[LDA+U] wurtzite zinc oxide, -1% uniaxial strain along [0001] (remark: doubtful): σ_uniaxial (tensile > 0) = -1.296 GPa
[DFT-PBEsol] Sn2GeSi in P-4m2, no. 115, +2% uniaxial strain along [001] (remark: doubtful): σ_uniaxial (tensile > 0) = 1.341 GPa